Formula	Space group	Case	Functional	Result
BaCoSiO6	P312	cell parameters taken from BaIrSiO6	PBEsol+SOC	maximum site-projected spin moment 1.486 μ_B; largest magnitude of the atomic orbital moment μ_L 0.020 μ_B
V3NiIr2Ga2Al	Amm2	-	r2SCAN meta-GGA	magnetic moment 0.00 μB per atom
MgSn4Te5	R-3m	-	PET-MAD-S 1.6 (machine-learned potential)	compression modulus 39 GPa
Pd3PtZn4	Pmmm	-	r2SCAN meta-GGA	N_4d(E_F) of Pd in states/(eV·Pd atom) 0.17; N_5d(E_F) of Pt in states/(eV·Pt atom) 0.22; N_3d(E_F) of Zn in states/(eV·Zn atom) 0.007